Calculated properties

RuFe₂Ta (F-43m); r2SCAN meta-GGA; volume of the unit cell: 220.2 Å³; number of formula units Z: 4
Al₂BaGeS₆ (P1); r²SCANh; volume of the unit cell (10 atoms): 234.7 Å³
2H delafossite silver aluminum oxide; MACE-MPA-0 (machine-learned potential); volume of the unit cell (8 atoms): 92.15 Å³
zirconium mononitride (P6₃/mmc); MACE-MPA-0 (machine-learned potential); volume of the unit cell (Z = 2): 49.11 Å³; volume per atom: 12.28 Å³
palladium monosilicide (P2₁3); PET-OMat-S (machine-learned potential); volume of the unit cell: 116.1 Å³; number of formula units Z: 4
BaSe3 (Pc); r2SCAN meta-GGA (remark: doubtful: it relaxed to a cell whose proportions differ from the given one's by over 8%); volume of the unit cell: 260.7 Å³; number of formula units Z: 2
TaZrAs₂ (P-6m2); HSE06 hybrid DFT; volume of the unit cell: 151.2 Å³; number of formula units Z: 2; volume per atom: 18.91 Å³
cesium cyanide (R3m); GGA-PBEsol; volume of the unit cell (hexagonal axes): 218.3 Å³; number of atoms in the cell: 9
SnW (I4/mmm); HISS; volume of the unit cell: 160.6 Å³; number of atoms in the cell: 8
Nb₃ZrHfCN₄ (Imm2); GGA-PBE; volume of the unit cell: 227.6 Å³; number of atoms in the cell: 20
AgIn5 (P4/mmm); DFT-LDA; volume of the unit cell: 138.0 Å³; number of atoms in the cell: 6
AuIn3 (I4/mmm); GGA-PBEsol; volume of the unit cell: 178.0 Å³; number of formula units Z: 2
MgSc₂Y₆ (P4₂/mnm); r2SCAN meta-GGA; volume of the unit cell (18 atoms): 548.1 Å³
MgF2 (P2/m); r²SCAN+rVV10; volume of the unit cell (36 atoms): 401.8 Å³; volume per atom: 11.16 Å³
PtGeTe₃ (R3m); optB86b-vdW; volume of the unit cell (hexagonal axes): 391.5 Å³; number of atoms in the cell: 15; volume per atom: 26.10 Å³
AlGa₄N₃As₂ (Imm2); GGA-PBEsol; volume of the unit cell (20 atoms): 294.3 Å³
Ag₂MgSiSe₄ (I-42m); BEEF-vdW; volume of the unit cell: 423.3 Å³; number of formula units Z: 2
Au2Ga2Sn (P-3m1); GGA-PBEsol; volume of the unit cell: 102.8 Å³; number of formula units Z: 1; volume per atom: 20.57 Å³
CrCoBe₂O₄ (R-3m); r²SCAN+U; volume of the unit cell (hexagonal axes, 24 atoms): 212.2 Å³; volume per atom: 8.840 Å³
tantalum metal (Im-3m); vdW-DF2; volume of the unit cell (2 atoms): 38.52 Å³; volume per atom: 19.26 Å³
zinc-blende ZnSe (F-43m); DFT-LDA; volume of the unit cell: 174.6 Å³; number of formula units Z: 4; volume per atom: 21.82 Å³
BiYRb₂S₄ (P2/m); PET-OMAD-S (machine-learned potential); volume of the unit cell: 217.5 Å³; number of atoms in the cell: 8
antifluorite magnesium germanide (Fm-3m); DFT-LDA; volume of the unit cell: 248.3 Å³; number of formula units Z: 4; volume per atom: 20.69 Å³
PbMg₈ (I4/mmm); r2SCAN meta-GGA; volume of the unit cell (18 atoms): 415.4 Å³